{"formula": "Cu4Hg2SiGeS8", "sg": "Pm", "case": "ε_[100] = +0.5%, uniaxial", "xc": "DFT-HSE06", "longest distance from Hg to its first shell of neighbours [Å]": 2.592, "mean transverse strain [%]": -0.140}